{"compound": "orthorhombic yttrium orthoaluminate", "system": "element: O, hole: whole", "method": "r²SCAN, with a whole hole", "O K-edge E_0 (first inflection, FCH) [eV]": 533.9, "O K-edge first-peak energy with a full core hole [eV]": 536.01, "X-ray absorption cross section at the first maximum of the oxygen K edge in the full-core-hole approximation [Mb]": 1.027, "position of the oxygen K-edge absorption maximum in the full core-hole (FCH) approximation [eV]": 542.1}